DFT results

r2SCAN+rVV10 gives C12H12AlCl2N (P21) a magnitude of CQ(Al) of 15.1 MHz and a highest NQR transition frequency for Al of 4.43 MHz.

r²SCAN predicts that Zn11PtSc (C2/m) has a reflectance at a wavelength of 450 nm of 57 %, a reflectance at a wavelength of 550 nm of 55 %, a reflectance at a wavelength of 633 nm of 61 % and a reflectance at a wavelength of 650 nm of 63 %.